Computed values

At the r2SCAN+rVV10 level, MgLi2H4 in Imma, No. 74 shows a net magnetic moment of 0.00 μB per atom.

According to r2SCAN meta-GGA, TcLaSi3 in I4mm, No. 107 has a net magnetic moment of 0.00 μB per atom.